formula	symmetry	case	theory	BEEF-vdW chlorine adsorption energy E_ads [eV]
PdTi4Te8	P-3m1	(0001) surface, slab: large	BEEF-vdW, on RPBE's structures	-0.11